Compound; Symmetry; Theory; Optical absorption per unit volume of a small spherical particle in water between 400 and 700 nm [μm²/μm³]; Optical absorption per unit volume of a small spherical particle in water between 700 and 1350 nm [μm²/μm³]
Y2SnGe2; P4/mbm; r2SCAN; 14; 4.9
C₂CoMnSc; I4̄m2, #119; r2SCAN; 17; 5.9
Ga₇La₃Pd₄; C2/m, #12; r2SCAN; 18; 3.9
Al₂In₃La₂; C2/m, #12; r2SCAN; 13; 3.9
HfLiPd₆; P4/mmm, #123; r2SCAN; 12; 6.7
Ba2Pd4CuGa3; P-4m2; r2SCAN; 27; 6.0
Mg3PtAl3Ge2; P-62m; r2SCAN; 9.1; 4.2
Ga₄Ni₅Sr₂; Fmmm, #69; r2SCAN; 23; 5.6
AlSi₃Y₂; Fmmm, #69; r2SCAN; 18; 4.3
Sc3Mg4Al; Immm; r2SCAN; 22; 4.1
Ta2NiTe6; C2/m; r2SCAN+rVV10; 12; 4.2
Al₃Nb₁₂Ti; Pmmm, #47; r2SCAN; 12; 3.6